{"formula": "glassy Hf0.73Nb0.17La0.1O2.035", "xc": "r2SCAN+rVV10", "remark": "a learned potential made the glass", "specific heat capacity in the harmonic approximation at 100 K [J g⁻¹ K⁻¹]": 0.129, "specific heat capacity in the harmonic approximation at 150 K [J g⁻¹ K⁻¹]": 0.190, "specific heat capacity in the harmonic approximation at 200 K [J g⁻¹ K⁻¹]": 0.238, "specific heat capacity in the harmonic approximation at 250 K [J g⁻¹ K⁻¹]": 0.273, "specific heat capacity in the harmonic approximation at room temperature [J g⁻¹ K⁻¹]": 0.299, "specific heat capacity in the harmonic approximation at 400 K [J g⁻¹ K⁻¹]": 0.333}
{"formula": "amorphous C79B12H9 at 2.801 g/cm³", "xc": "r2SCAN+rVV10", "remark": "a learned potential made the glass; the glass is under strong stress", "specific heat capacity in the harmonic approximation at 500 K [J g⁻¹ K⁻¹]": 1.34, "specific heat capacity in the harmonic approximation at 600 K [J g⁻¹ K⁻¹]": 1.53}
{"formula": "glassy ZrHfOx (Zr:Hf = 66:34)", "xc": "r2SCAN+rVV10", "remark": "a learned potential made the glass", "specific heat capacity in the harmonic approximation at 100 K [J g⁻¹ K⁻¹]": 0.145, "specific heat capacity in the harmonic approximation at 150 K [J g⁻¹ K⁻¹]": 0.226, "specific heat capacity in the harmonic approximation at 200 K [J g⁻¹ K⁻¹]": 0.290, "specific heat capacity in the harmonic approximation at 250 K [J g⁻¹ K⁻¹]": 0.337, "specific heat capacity in the harmonic approximation at room temperature [J g⁻¹ K⁻¹]": 0.371, "specific heat capacity in the harmonic approximation at 400 K [J g⁻¹ K⁻¹]": 0.414}
{"formula": "glassy Sn0.06Sb0.59Se0.35", "xc": "r2SCAN+rVV10", "remark": "a learned potential made the glass", "specific heat capacity in the harmonic approximation at 500 K [J g⁻¹ K⁻¹]": 0.232, "specific heat capacity in the harmonic approximation at 600 K [J g⁻¹ K⁻¹]": 0.232}
{"formula": "glassy silicon calcium oxynitride (Ca/(Si+Ca) = 0.34, N/(N+O) = 0.59)", "xc": "r2SCAN+rVV10", "remark": "a learned potential made the glass", "specific heat capacity in the harmonic approximation at 500 K [J g⁻¹ K⁻¹]": 0.905, "specific heat capacity in the harmonic approximation at 600 K [J g⁻¹ K⁻¹]": 0.957}
{"formula": "amorphous As18P9Se52Te21", "xc": "r2SCAN+rVV10", "remark": "a learned potential made the glass", "specific heat capacity in the harmonic approximation at 100 K [J g⁻¹ K⁻¹]": 0.211, "specific heat capacity in the harmonic approximation at 150 K [J g⁻¹ K⁻¹]": 0.247, "specific heat capacity in the harmonic approximation at 200 K [J g⁻¹ K⁻¹]": 0.265, "specific heat capacity in the harmonic approximation at 250 K [J g⁻¹ K⁻¹]": 0.275, "specific heat capacity in the harmonic approximation at room temperature [J g⁻¹ K⁻¹]": 0.281, "specific heat capacity in the harmonic approximation at 400 K [J g⁻¹ K⁻¹]": 0.287}
{"formula": "amorphous Hf65Sc35 oxide", "xc": "r2SCAN+rVV10", "remark": "a learned potential made the glass", "specific heat capacity in the harmonic approximation at 100 K [J g⁻¹ K⁻¹]": 0.133, "specific heat capacity in the harmonic approximation at 150 K [J g⁻¹ K⁻¹]": 0.204, "specific heat capacity in the harmonic approximation at 200 K [J g⁻¹ K⁻¹]": 0.260, "specific heat capacity in the harmonic approximation at 250 K [J g⁻¹ K⁻¹]": 0.302, "specific heat capacity in the harmonic approximation at room temperature [J g⁻¹ K⁻¹]": 0.332, "specific heat capacity in the harmonic approximation at 400 K [J g⁻¹ K⁻¹]": 0.370}
{"formula": "glassy Ge0.09Sb0.16Se0.75", "xc": "r2SCAN+rVV10", "remark": "a learned potential made the glass", "specific heat capacity in the harmonic approximation at 100 K [J g⁻¹ K⁻¹]": 0.213, "specific heat capacity in the harmonic approximation at 150 K [J g⁻¹ K⁻¹]": 0.248, "specific heat capacity in the harmonic approximation at 200 K [J g⁻¹ K⁻¹]": 0.265, "specific heat capacity in the harmonic approximation at 250 K [J g⁻¹ K⁻¹]": 0.274, "specific heat capacity in the harmonic approximation at room temperature [J g⁻¹ K⁻¹]": 0.280, "specific heat capacity in the harmonic approximation at 400 K [J g⁻¹ K⁻¹]": 0.285}
{"formula": "amorphous Ge20Sb15Te37Se28", "xc": "r2SCAN+rVV10", "remark": "a learned potential made the glass", "specific heat capacity in the harmonic approximation at 100 K [J g⁻¹ K⁻¹]": 0.187, "specific heat capacity in the harmonic approximation at 150 K [J g⁻¹ K⁻¹]": 0.214, "specific heat capacity in the harmonic approximation at 200 K [J g⁻¹ K⁻¹]": 0.226, "specific heat capacity in the harmonic approximation at 250 K [J g⁻¹ K⁻¹]": 0.232, "specific heat capacity in the harmonic approximation at room temperature [J g⁻¹ K⁻¹]": 0.235, "specific heat capacity in the harmonic approximation at 400 K [J g⁻¹ K⁻¹]": 0.239}
{"formula": "glassy Ge0.34Sb0.13Te0.23S0.3", "xc": "r2SCAN+rVV10", "remark": "a learned potential made the glass", "specific heat capacity in the harmonic approximation at 500 K [J g⁻¹ K⁻¹]": 0.307, "specific heat capacity in the harmonic approximation at 600 K [J g⁻¹ K⁻¹]": 0.309}
{"formula": "non-crystalline Fe0.62Co0.19B0.19", "xc": "r²SCAN", "remark": "a learned potential made the glass", "specific heat capacity in the harmonic approximation at 100 K [J g⁻¹ K⁻¹]": 0.232, "specific heat capacity in the harmonic approximation at 150 K [J g⁻¹ K⁻¹]": 0.330, "specific heat capacity in the harmonic approximation at 200 K [J g⁻¹ K⁻¹]": 0.389, "specific heat capacity in the harmonic approximation at 250 K [J g⁻¹ K⁻¹]": 0.425, "specific heat capacity in the harmonic approximation at room temperature [J g⁻¹ K⁻¹]": 0.449, "specific heat capacity in the harmonic approximation at 400 K [J g⁻¹ K⁻¹]": 0.477}
{"formula": "glassy Si0.65Zn0.35O1.65", "xc": "r2SCAN+rVV10", "remark": "a learned potential made the glass", "specific heat capacity in the harmonic approximation at 100 K [J g⁻¹ K⁻¹]": 0.261, "specific heat capacity in the harmonic approximation at 150 K [J g⁻¹ K⁻¹]": 0.384, "specific heat capacity in the harmonic approximation at 200 K [J g⁻¹ K⁻¹]": 0.484, "specific heat capacity in the harmonic approximation at 250 K [J g⁻¹ K⁻¹]": 0.566, "specific heat capacity in the harmonic approximation at room temperature [J g⁻¹ K⁻¹]": 0.632, "specific heat capacity in the harmonic approximation at 400 K [J g⁻¹ K⁻¹]": 0.732}